Computed values

Q: What does r²SCAN+rVV10 give for K₂PbPuCl₈ in Pmmm?
A: The size of the spin moment per plutonium atom with spin-orbit interaction included is 3.78 μB and the total spin magnetic moment with spin-orbit coupling is 3.86 μB per formula unit.

Task: estimate the r²SCAN+rVV10 result for Ba₃EuI₈ in I4/mmm.
Answer: size of the spin moment per europium atom with spin-orbit interaction included 6.95 μB and total spin magnetic moment with spin-orbit coupling 6.98 μB per formula unit

Q: What does r2SCAN give for Ta6CrMn5 in Cmmm?
A: The size of the spin moment per chromium atom with spin-orbit interaction included is 0.33 μB, the size of the spin moment per manganese atom with spin-orbit interaction included is 0.12 μB and the total spin magnetic moment with spin-orbit coupling is 0.51 μB per formula unit.

Task: estimate the r²SCAN+rVV10 result for Pd₃VTe₄ in P4̄3m.
Answer: size of the spin moment per vanadium atom with spin-orbit interaction included 1.37 μB and total spin magnetic moment with spin-orbit coupling 1.36 μB per formula unit

Task: estimate the r2SCAN result for Hf2PtAl3 in P63/mmc.
Answer: size of the spin moment per hafnium atom with spin-orbit interaction included 0.18 μB

Task: estimate the r²SCAN+U+rVV10 result for BaMnO₂I in Cmcm.
Answer: size of the spin moment per manganese atom with spin-orbit interaction included 3.23 μB

Task: estimate the r2SCAN result for Fe₃Rh₂Ir₄ in C2/m.
Answer: size of the spin moment per iron atom with spin-orbit interaction included 3.13 μB

Q: What does r²SCAN+U give for Tl2AgUBr8 in P2/m?
A: The size of the spin moment per uranium atom with spin-orbit interaction included is 1.16 μB.

Q: What does r2SCAN give for Yb₂Co₂SiC in Immm?
A: The size of the spin moment per ytterbium atom with spin-orbit interaction included is 0.17 μB and the size of the spin moment per cobalt atom with spin-orbit interaction included is 0.44 μB.

Task: estimate the r²SCAN+U result for La₂NiIrO₆ in P1̄.
Answer: size of the spin moment per nickel atom with spin-orbit interaction included 1.67 μB

Q: What does r2SCAN give for Rb₂Pu(BO₃)₂ in R3̄m?
A: The size of the spin moment per plutonium atom with spin-orbit interaction included is 3.41 μB and the total spin magnetic moment with spin-orbit coupling is 3.86 μB per formula unit.

Task: estimate the r²SCAN+U result for Rb₂KPuO₅ in Immm.
Answer: size of the spin moment per plutonium atom with spin-orbit interaction included 1.07 μB

Task: estimate the r2SCAN result for alpha-Li₂MnSnS₄.
Answer: size of the spin moment per manganese atom with spin-orbit interaction included 4.20 μB

Task: estimate the r²SCAN+rVV10 result for Tl₂CeBiS₄ in P2/m.
Answer: size of the spin moment per cerium atom with spin-orbit interaction included 0.94 μB

Task: estimate the r2SCAN result for La₂NpO₆ in C2/m.
Answer: size of the spin moment per neptunium atom with spin-orbit interaction included 0.89 μB and total spin magnetic moment with spin-orbit coupling 0.95 μB per formula unit

Q: What does r²SCAN+rVV10 give for Gd₄Po₃S₄ in C2/m?
A: The size of the spin moment per gadolinium atom with spin-orbit interaction included is 6.94 μB.